Calculated properties

Formula, Space group, Case, Functional, Remark, Result
Cd4SeS3, R3m, Se monovacancy, r²SCAN+rVV10 with HSE06 band edges, further charges may be stable, zero phonon line (hole capture at charge +1) 1.16 eV; mean phonon energy (hole capture at charge +1) 10 meV; classical barrier to nonradiative capture (hole capture at charge +1) 0.00 eV
kesterite-type Ag2ZnGeS4, -, N substitutional on S, r²SCAN with HSE06 band edges, -, zero phonon line (electron capture at charge 0) 1.40 eV; relaxation energy (electron capture at charge 0) 0.18 eV; mean phonon energy (electron capture at charge 0) 42 meV; lower bound on the Huang Rhys factor (electron capture at charge 0) 4.4; classical barrier to nonradiative capture (electron capture at charge 0) 2.04 eV; emission peak if radiative (electron capture at charge 0) 1.22 eV
vanadium pentoxide, Pnma, "F substitutional on O, site 4c at 0.29 0.25 0.88", r²SCAN+rVV10 with HSE06 band edges, -, zero phonon line (hole capture at charge 0) 2.58 eV; relaxation energy (hole capture at charge 0) 0.38 eV; mean phonon energy (hole capture at charge 0) 83 meV; lower bound on the Huang Rhys factor (hole capture at charge 0) 4.6; classical barrier to nonradiative capture (hole capture at charge 0) 3.20 eV; emission peak if radiative (hole capture at charge 0) 2.20 eV
SrBiO2Br, Cmcm, Br antisite on the O site, r²SCAN with HSE06 band edges, further charges may be stable, zero phonon line (hole capture at charge 0) 2.98 eV; relaxation energy (hole capture at charge 0) 1.41 eV; mean phonon energy (hole capture at charge 0) 29 meV; classical barrier to nonradiative capture (hole capture at charge 0) 0.44 eV; emission peak if radiative (hole capture at charge 0) 1.57 eV; emission width at 300 K (hole capture at charge 0) 0.67 eV
AgZn2GaO4, I-42m, Mg substitutional on Ga, r²SCAN with HSE06 band edges, further charges may be stable, zero phonon line (electron capture at charge 0) 0.73 eV; relaxation energy (electron capture at charge 0) 0.64 eV; mean phonon energy (electron capture at charge 0) 53 meV; lower bound on the Huang Rhys factor (electron capture at charge 0) 12.0; classical barrier to nonradiative capture (electron capture at charge 0) 0.00 eV
MgO, Fm-3m, interstitial Cr, r²SCAN with HSE06 band edges, -, zero phonon line (electron capture at charge +3) 3.47 eV; relaxation energy (electron capture at charge +3) 1.83 eV; emission peak if radiative (electron capture at charge +3) 1.64 eV; emission width at 300 K (electron capture at charge +3) 0.90 eV
strontium yttrium oxide, Cmcm, Mg substitutional on Y, r²SCAN with HSE06 band edges, -, zero phonon line (electron capture at charge 0) 3.35 eV; relaxation energy (electron capture at charge 0) 1.19 eV; mean phonon energy (electron capture at charge 0) 45 meV; lower bound on the Huang Rhys factor (electron capture at charge 0) 26.4; classical barrier to nonradiative capture (electron capture at charge 0) 0.97 eV; emission peak if radiative (electron capture at charge 0) 2.16 eV
c-boron nitride, -, Si substitutional on N, HSE06 hybrid DFT, -, zero phonon line (electron capture at charge 0) 2.97 eV; relaxation energy (electron capture at charge 0) 0.68 eV; mean phonon energy (electron capture at charge 0) 136 meV; lower bound on the Huang Rhys factor (electron capture at charge 0) 5.0; classical barrier to nonradiative capture (electron capture at charge 0) 1.94 eV; emission peak if radiative (electron capture at charge 0) 2.29 eV
Ga3AlP4, I-42m, "Ga monovacancy, site 4d at 0 0.5 0.25", r²SCAN with HSE06 band edges, -, zero phonon line (hole capture at charge 0) 1.37 eV; relaxation energy (hole capture at charge 0) 0.44 eV; mean phonon energy (hole capture at charge 0) 24 meV; lower bound on the Huang Rhys factor (hole capture at charge 0) 18.6; classical barrier to nonradiative capture (hole capture at charge 0) 0.48 eV; emission peak if radiative (hole capture at charge 0) 0.92 eV
Rb2GeS3, C2/m, "S vacancy, site 4i at 0.39 0 0.59", r²SCAN+rVV10 with HSE06 band edges, further charges may be stable, zero phonon line (electron capture at charge +1) 2.41 eV; relaxation energy (electron capture at charge +1) 1.02 eV; mean phonon energy (electron capture at charge +1) 33 meV; lower bound on the Huang Rhys factor (electron capture at charge +1) 31.2; classical barrier to nonradiative capture (electron capture at charge +1) 0.48 eV; emission peak if radiative (electron capture at charge +1) 1.40 eV
α-La2W2O9, -, "O monovacancy, site 2i at 0.18 0.53 0.9", r²SCAN with HSE06 band edges, further charges may be stable, zero phonon line (hole capture at charge +1) 3.46 eV; relaxation energy (hole capture at charge +1) 1.63 eV; mean phonon energy (hole capture at charge +1) 54 meV; classical barrier to nonradiative capture (hole capture at charge +1) 0.52 eV; emission peak if radiative (hole capture at charge +1) 1.83 eV; emission width at 300 K (hole capture at charge +1) 0.79 eV
orthorhombic molybdenum trioxide, -, Cr substitutional on Mo, r²SCAN+rVV10 with HSE06 band edges, -, zero phonon line (hole capture at charge -1) 2.37 eV; relaxation energy (hole capture at charge -1) 0.87 eV; mean phonon energy (hole capture at charge -1) 76 meV; lower bound on the Huang Rhys factor (hole capture at charge -1) 11.5; classical barrier to nonradiative capture (hole capture at charge -1) 0.64 eV; emission peak if radiative (hole capture at charge -1) 1.49 eV
gallium nitride, -, Mo substitutional on Ga, DD-RSH-CAM, further charges may be stable, zero phonon line (electron capture at charge +2) 2.06 eV; relaxation energy (electron capture at charge +2) 0.66 eV; mean phonon energy (electron capture at charge +2) 88 meV; lower bound on the Huang Rhys factor (electron capture at charge +2) 7.5; classical barrier to nonradiative capture (electron capture at charge +2) 0.74 eV; emission peak if radiative (electron capture at charge +2) 1.40 eV
Ag2TeS3, Cc, "Te antisite on the Ag site, site 4a at 0.0 0.28 0.46", r²SCAN with HSE06 band edges, further charges may be stable, zero phonon line (electron capture at charge +1) 1.18 eV; relaxation energy (electron capture at charge +1) 0.72 eV; mean phonon energy (electron capture at charge +1) 15 meV; classical barrier to nonradiative capture (electron capture at charge +1) 0.07 eV; emission peak if radiative (electron capture at charge +1) 0.46 eV; emission width at 300 K (electron capture at charge +1) 0.46 eV
rutile (titanium dioxide), -, Pt substitutional on Ti, DD-RSH-CAM, -, zero phonon line (electron capture at charge +1) 3.10 eV; relaxation energy (electron capture at charge +1) 1.13 eV; mean phonon energy (electron capture at charge +1) 63 meV; lower bound on the Huang Rhys factor (electron capture at charge +1) 17.9; classical barrier to nonradiative capture (electron capture at charge +1) 0.86 eV; emission peak if radiative (electron capture at charge +1) 1.97 eV
MgSO4, Cmcm, Sc on Mg's site, r²SCAN with HSE06 band edges, -, zero phonon line (hole capture at charge -1) 5.18 eV; relaxation energy (hole capture at charge -1) 2.71 eV; mean phonon energy (hole capture at charge -1) 51 meV; lower bound on the Huang Rhys factor (hole capture at charge -1) 53.1; classical barrier to nonradiative capture (hole capture at charge -1) 0.56 eV; emission peak if radiative (hole capture at charge -1) 2.47 eV
La2YRhO6, P21/c, "O vacancy, site 4e at 0.15 0.04 0.26", r²SCAN with HSE06 band edges, further charges may be stable, zero phonon line (electron capture at charge +1) 2.34 eV; relaxation energy (electron capture at charge +1) 0.82 eV; mean phonon energy (electron capture at charge +1) 42 meV; lower bound on the Huang Rhys factor (electron capture at charge +1) 19.4; classical barrier to nonradiative capture (electron capture at charge +1) 0.71 eV; emission peak if radiative (electron capture at charge +1) 1.52 eV
Y3CuGeSe7, P63, Cr substitutional on Cu, r²SCAN with HSE06 band edges, further charges may be stable, zero phonon line (hole capture at charge +1) 1.09 eV; relaxation energy (hole capture at charge +1) 0.54 eV; mean phonon energy (hole capture at charge +1) 17 meV; lower bound on the Huang Rhys factor (hole capture at charge +1) 32.6; classical barrier to nonradiative capture (hole capture at charge +1) 0.14 eV; emission peak if radiative (hole capture at charge +1) 0.55 eV
GeAsSe, C2/m, I substitutional on Se, r²SCAN+rVV10 with HSE06 band edges, further charges may be stable, zero phonon line (hole capture at charge 0) 0.68 eV; relaxation energy (hole capture at charge 0) 0.15 eV; mean phonon energy (hole capture at charge 0) 21 meV; lower bound on the Huang Rhys factor (hole capture at charge 0) 6.9; classical barrier to nonradiative capture (hole capture at charge 0) 0.47 eV; emission peak if radiative (hole capture at charge 0) 0.53 eV
AgMg2AlSe4, I-42m, Cr on Mg's site, r²SCAN+rVV10 with HSE06 band edges, -, zero phonon line (electron capture at charge +1) 2.01 eV; relaxation energy (electron capture at charge +1) 0.31 eV; mean phonon energy (electron capture at charge +1) 30 meV; lower bound on the Huang Rhys factor (electron capture at charge +1) 10.5; classical barrier to nonradiative capture (electron capture at charge +1) 2.28 eV; emission peak if radiative (electron capture at charge +1) 1.70 eV
Y2O2(O2), C2/m, "N substitutional on O, site 4i at 0.41 0 0.56", r²SCAN with HSE06 band edges, -, zero phonon line (electron capture at charge 0) 3.07 eV; relaxation energy (electron capture at charge 0) 1.13 eV; mean phonon energy (electron capture at charge 0) 84 meV; lower bound on the Huang Rhys factor (electron capture at charge 0) 13.4; classical barrier to nonradiative capture (electron capture at charge 0) 0.83 eV; emission peak if radiative (electron capture at charge 0) 1.94 eV
zinc aluminate spinel, Fd-3m, O monovacancy, DD-RSH-CAM, further charges may be stable, zero phonon line (hole capture at charge +1) 4.29 eV; relaxation energy (hole capture at charge +1) 1.62 eV; mean phonon energy (hole capture at charge +1) 60 meV; lower bound on the Huang Rhys factor (hole capture at charge +1) 27.0; classical barrier to nonradiative capture (hole capture at charge +1) 1.11 eV; emission peak if radiative (hole capture at charge +1) 2.68 eV
NASICON NaSn2(PO4)3, R-3c, "O monovacancy, site 36f at 0.02 0.19 0.91", r²SCAN with HSE06 band edges, further charges may be stable, zero phonon line (hole capture at charge +1) 2.76 eV
LiCa7Ge3H3, Pnma, "B substitutional on Ge, site 4c at 0.39 0.25 0.42", r²SCAN with HSE06 band edges, -, zero phonon line (hole capture at charge -1) 0.72 eV; relaxation energy (hole capture at charge -1) 0.18 eV; mean phonon energy (hole capture at charge -1) 38 meV; lower bound on the Huang Rhys factor (hole capture at charge -1) 4.8; classical barrier to nonradiative capture (hole capture at charge -1) 0.40 eV; emission peak if radiative (hole capture at charge -1) 0.54 eV
LiSbF6, R-3, W on Sb's site, r²SCAN with HSE06 band edges, further charges may be stable, zero phonon line (hole capture at charge 0) 5.19 eV; relaxation energy (hole capture at charge 0) 1.50 eV; mean phonon energy (hole capture at charge 0) 77 meV; lower bound on the Huang Rhys factor (hole capture at charge 0) 19.5; emission peak if radiative (hole capture at charge 0) 3.69 eV
Ba2Cu2Cd2S5, C2/m, Cd on Ba's site, r²SCAN with HSE06 band edges, -, zero phonon line (hole capture at charge -1) 1.63 eV; relaxation energy (hole capture at charge -1) 0.57 eV; mean phonon energy (hole capture at charge -1) 20 meV; lower bound on the Huang Rhys factor (hole capture at charge -1) 28.5; classical barrier to nonradiative capture (hole capture at charge -1) 0.49 eV; emission peak if radiative (hole capture at charge -1) 1.06 eV
Sr5Mo2N7, P-1, "Si substitutional on N, site 2i at 0.03 0.55 0.82", r²SCAN with HSE06 band edges, -, zero phonon line (electron capture at charge 0) 1.24 eV; relaxation energy (electron capture at charge 0) 0.39 eV; mean phonon energy (electron capture at charge 0) 65 meV; lower bound on the Huang Rhys factor (electron capture at charge 0) 5.9; classical barrier to nonradiative capture (electron capture at charge 0) 0.47 eV; emission peak if radiative (electron capture at charge 0) 0.85 eV
RbNaS, P4/nmm, Na antisite on the Rb site, r²SCAN+rVV10 with HSE06 band edges, -, zero phonon line (electron capture at charge +1) 3.11 eV; relaxation energy (electron capture at charge +1) 0.55 eV; mean phonon energy (electron capture at charge +1) 23 meV; lower bound on the Huang Rhys factor (electron capture at charge +1) 24.2; classical barrier to nonradiative capture (electron capture at charge +1) 2.96 eV; emission peak if radiative (electron capture at charge +1) 2.56 eV
Mg3HgSe4, P-43m, Li on Mg's site, r²SCAN+rVV10 with HSE06 band edges, -, zero phonon line (electron capture at charge 0) 1.69 eV; relaxation energy (electron capture at charge 0) 0.61 eV; mean phonon energy (electron capture at charge 0) 25 meV; lower bound on the Huang Rhys factor (electron capture at charge 0) 24.8; classical barrier to nonradiative capture (electron capture at charge 0) 0.48 eV; emission peak if radiative (electron capture at charge 0) 1.08 eV
Gd2S3-type yttrium oxide, Pnma, "N substitutional on O, site 4c at 0.13 0.25 0.78", r²SCAN with HSE06 band edges, -, zero phonon line (electron capture at charge 0) 2.23 eV
Mg2CdSeS2, Cmc21, Ni substitutional on Mg, r²SCAN+rVV10 with HSE06 band edges, -, zero phonon line (electron capture at charge +1) 2.70 eV; relaxation energy (electron capture at charge +1) 0.40 eV; mean phonon energy (electron capture at charge +1) 34 meV; lower bound on the Huang Rhys factor (electron capture at charge +1) 11.8; classical barrier to nonradiative capture (electron capture at charge +1) 3.31 eV; emission peak if radiative (electron capture at charge +1) 2.30 eV
YPS4, I41/acd, interstitial H, r²SCAN with HSE06 band edges, -, zero phonon line (hole capture at charge -1) 1.97 eV; relaxation energy (hole capture at charge -1) 1.17 eV; emission peak if radiative (hole capture at charge -1) 0.80 eV; emission width at 300 K (hole capture at charge -1) 0.61 eV